DFT results

r2SCAN+DMFT at 600 K with a fixed double counting run on TiFeAl in I4mm, tetragonal finished: magnetic-ion contribution to the states at the poorer edge of the DMFT gap (0 if there is no gap or a wide band sets it) = 0.00 %, electronic heat capacity coefficient by DMFT = 22.5 mJ/(mol K²)